4H-zinc monosulfide (P63mc) (at 7.5 GPa) was studied in PET-OMat-S (machine-learned potential), where its mean κ_lat (T = 300 K) equals 31.23 W/m-K, its lattice contribution to the thermal conductivity normal to the c axis at 300 K equals 32.54 W/m-K, its c-axis lattice thermal conductivity at 300 K equals 28.62 W/m-K and its Tr(κL)/3 at 300 K with zero isotopic mass variance equals 36.10 W/m-K. Experiment gives ZnS (F-43m) at ambient pressure a thermal conductivity of 27.2 W/(m K) (298 K, multispectral-grade CVD). Experiment gives ZnS (wurtzite, P63mc) at ambient pressure a thermal conductivity of 27 W/(m K) (in the basal plane). Experiment gives ZnS (zincblende, F-43m) at ambient pressure a thermal conductivity of 26.5 W/(m K) (273 K).